formula  symmetry  method  result
Ba3RuSb2O6  P-3m1  PBEsol+DMFT  Sommerfeld coefficient γ 6.80 mJ/(mol K²)
hexagonal YScO3 (yttrium orthoscandate)  P6_3cm  r2SCAN  phonon entropy Sph(50 K) 3.5 J/(mol K); phonon entropy Sph(100 K) 17.5 J/(mol K); phonon entropy Sph(200 K) 55.5 J/(mol K); phonon entropy Sph(298 K) 90.5 J/(mol K); phonon entropy Sph(600 K) 166.5 J/(mol K); phonon entropy Sph(1000 K) 227.5 J/(mol K)
tetragonal LaRhAuGe2  P4/nmm  r2SCAN  distance to the convex hull 0.0 meV/atom; cohesive energy 4.94 eV/atom; density of states at the Fermi level 0.45 per eV per atom; unrenormalized Sommerfeld coefficient γ0 5.35 mJ/(mol K²); crystallographic density Dx 9.80 g cm⁻³; formation energy with SOC -0.832 eV/atom
tetragonal CoSn2 (cobalt distannide)  I4/mcm  PBEsol+DMFT  Sommerfeld coefficient γ 4.953 mJ/(mol K²)